Task: estimate the HSE06 result for a random alloy of Cd0.629Zn0.371Te [F-43m].
Answer: bandgap calculated with spin–orbit coupling (SOC) 1.53 eV and computed bowing parameter b of the energy gap 0.27 eV

Task: estimate the r2SCAN+rVV10 result for strontium hafnium telluride (SrHfTe₃) [#62].
Answer: bandgap calculated with spin–orbit coupling (SOC) 0.06 eV

Q: What does r2SCAN give for Ni₅Pd₂Pt₂ intermetallic [#12]?
A: The bandgap calculated with spin–orbit coupling (SOC) is 0.00 eV.

Q: What does HSE06 give for a statistically disordered mixed crystal of Zn₀.₈₉₆Mg₀.₁₀₄Se [#186]?
A: The bandgap calculated with spin–orbit coupling (SOC) is 2.49 eV and the computed bowing parameter b of the energy gap is 0.31 eV.

Q: What does r2SCAN give for Rh₆BSb₂ [#12]?
A: The bandgap calculated with spin–orbit coupling (SOC) is 0.00 eV.

Q: What does r2SCAN give for Ca₂Ir₂Si₂B [#12]?
A: The bandgap calculated with spin–orbit coupling (SOC) is 0.00 eV.

Task: estimate the r2SCAN result for LaMg₂Pt intermetallic [#63].
Answer: bandgap calculated with spin–orbit coupling (SOC) 0.00 eV

Task: estimate the r2SCAN+U result for lead cobalt platinum oxide (PbCoPtO₆) [#163].
Answer: bandgap calculated with spin–orbit coupling (SOC) 0.00 eV

Task: estimate the r2SCAN result for V₂MoAu intermetallic [#123].
Answer: bandgap calculated with spin–orbit coupling (SOC) 0.00 eV

Task: estimate the HSE06 result for magnesium tin antimonide (MgSnSb) [#11].
Answer: bandgap calculated with spin–orbit coupling (SOC) 0.00 eV

Q: What does r2SCAN give for Ni2PtSn [P4/mmm]?
A: The bandgap calculated with spin–orbit coupling (SOC) is 0.00 eV.

Task: estimate the r2SCAN result for Pt₂CuSn intermetallic [#59].
Answer: bandgap calculated with spin–orbit coupling (SOC) 0.00 eV

Task: estimate the HSE06 result for a statistically disordered mixed crystal of MgS₀.₃₇₈Se₀.₆₂₂ [#216].
Answer: bandgap calculated with spin–orbit coupling (SOC) 3.75 eV and computed bowing parameter b of the energy gap 0.68 eV

Task: estimate the HSE06 result for a statistically disordered mixed crystal of CdS₀.₁₁₄Se₀.₈₈₆ [#216].
Answer: bandgap calculated with spin–orbit coupling (SOC) 1.46 eV and computed bowing parameter b of the energy gap 0.19 eV

Task: estimate the HSE06 result for a random alloy of CuIn0.733Rh0.267O2 [R-3m].
Answer: bandgap calculated with spin–orbit coupling (SOC) 2.07 eV, computed minimum direct band gap over the sampled k-points 2.82 eV and computed bowing parameter b of the energy gap 0.89 eV

Task: estimate the r2SCAN result for PdCuAu2 [P4/mmm].
Answer: bandgap calculated with spin–orbit coupling (SOC) 0.00 eV